{"formula": "BaCu₂SnSe₄ (BCTSe)", "sg": "Ama2, #40", "xc": "r²SCAN and r²SCAN+rVV10", "frequency of the highest polar LO mode [1/cm]": 248}
{"formula": "MgCr₂Te₄", "sg": "Fd3̄m, #227", "xc": "r²SCAN+rVV10 and HSE06", "frequency of the highest polar LO mode [1/cm]": 268}
{"formula": "ZrNb₃O₆", "sg": "R3̄, #148", "xc": "r2SCAN", "frequency of the highest polar LO mode [1/cm]": 775}
{"formula": "Sr(NO3)2", "sg": "Pa-3", "xc": "r2SCAN", "frequency of the highest polar LO mode [1/cm]": 1480}
{"formula": "zinc orthosilicate-III", "sg": "Pnma, #62", "xc": "r2SCAN", "frequency of the highest polar LO mode [1/cm]": 1031}
{"formula": "Fe₂TiO₅ (iron(III) titanate)", "sg": "C2/c, #15", "xc": "r²SCAN+U and HSE06", "frequency of the highest polar LO mode [1/cm]": 793}
{"formula": "LaAgNb2O7", "sg": "I-4m2", "xc": "r2SCAN", "frequency of the highest polar LO mode [1/cm]": 889}
{"formula": "BaMn₂As₂ (barium manganese arsenide)", "sg": "I4/mmm, #139", "xc": "r²SCAN and PBEsol+U", "frequency of the highest polar LO mode [1/cm]": 244}
{"formula": "Cu₂CdGeSe₃S", "sg": "Cm, #8", "xc": "r2SCAN", "frequency of the highest polar LO mode [1/cm]": 349}
{"formula": "CsH₃P₂O₆", "sg": "P1̄, #2", "xc": "r2SCAN", "frequency of the highest polar LO mode [1/cm]": 2920}
{"formula": "SrTi₂O₅", "sg": "C2, #5", "xc": "r2SCAN", "frequency of the highest polar LO mode [1/cm]": 878}
{"formula": "Li₁₄P₂O₃N₆", "sg": "P3̄, #147", "xc": "r2SCAN", "frequency of the highest polar LO mode [1/cm]": 1063}
{"formula": "LaYO₂(CN₂)", "sg": "P3m1, #156", "xc": "r2SCAN", "frequency of the highest polar LO mode [1/cm]": 2206}
{"formula": "Y₃ScO₆", "sg": "Cmc2₁, #36", "xc": "r2SCAN", "frequency of the highest polar LO mode [1/cm]": 693}
{"formula": "BaGe₇P₁₂", "sg": "R3̄, #148", "xc": "r2SCAN", "frequency of the highest polar LO mode [1/cm]": 438}
{"formula": "AgSc5S8", "sg": "F-43m", "xc": "r2SCAN", "frequency of the highest polar LO mode [1/cm]": 401}
{"formula": "Ca3Al2N4", "sg": "C2/c", "xc": "r2SCAN", "frequency of the highest polar LO mode [1/cm]": 791}
{"formula": "Y₂MnO₂Se₂", "sg": "P4̄m2, #115", "xc": "r²SCAN and HSE06", "frequency of the highest polar LO mode [1/cm]": 592}
{"formula": "CsCdPO₄ (cesium cadmium orthophosphate)", "sg": "P2₁, #4", "xc": "r2SCAN", "frequency of the highest polar LO mode [1/cm]": 1091}
{"formula": "GaTe (gallium(II) telluride)", "sg": "R3̄m, #166", "xc": "r²SCAN and r²SCAN+rVV10", "frequency of the highest polar LO mode [1/cm]": 204}
{"formula": "LiYb₂Cl₅", "sg": "C2/c, #15", "xc": "r2SCAN", "frequency of the highest polar LO mode [1/cm]": 340}
{"formula": "CaS₂O₇ (calcium disulfate)", "sg": "P1̄, #2", "xc": "r2SCAN", "frequency of the highest polar LO mode [1/cm]": 1357}
{"formula": "ZnGa₂TeSe₃", "sg": "P1, #1", "xc": "r²SCAN and r²SCAN+rVV10", "frequency of the highest polar LO mode [1/cm]": 268}
{"formula": "Hg₂ZnS₃", "sg": "Cmc2₁, #36", "xc": "r2SCAN", "frequency of the highest polar LO mode [1/cm]": 315}